Compound & Space group & Functional & Result \\
\hline
TiCoRhZn & No. 216 & DFT-r2SCAN & elastic constant C$_{11}$ 250 GPa; elastic constant C$_{12}$ 148 GPa; elastic constant C$_{44}$ 106 GPa \\
Mg14ZnAl & P-6m2 & DFT-r2SCAN & elastic constant C$_{11}$ 76.0 GPa; elastic constant C$_{12}$ 30.0 GPa; elastic constant C$_{13}$ 22.9 GPa; elastic constant C$_{33}$ 83.6 GPa; elastic constant C$_{44}$ 20.3 GPa \\
TiCuZn2 & P4/mmm & DFT-r2SCAN & elastic constant C$_{11}$ 182 GPa; elastic constant C$_{12}$ 79.4 GPa; elastic constant C$_{13}$ 107 GPa; elastic constant C$_{33}$ 161 GPa; elastic constant C$_{44}$ 106 GPa; elastic constant C$_{66}$ 64.5 GPa \\
Ba2Au4ZnSi3 & P-4m2 & DFT-r2SCAN & elastic constant C$_{11}$ 134 GPa; elastic constant C$_{12}$ 42.9 GPa; elastic constant C$_{13}$ 65.7 GPa; elastic constant C$_{33}$ 113 GPa; elastic constant C$_{44}$ 45.7 GPa; elastic constant C$_{66}$ 23.4 GPa \\